Crystal & System & Theory & Calculated bandgap energy [eV] & measured \\
\hline
rock-salt lutetium nitride & using the r²SCAN-relaxed structure & LC-ωPBE & 5.3 & band gap 1.6 eV (rock-salt) \\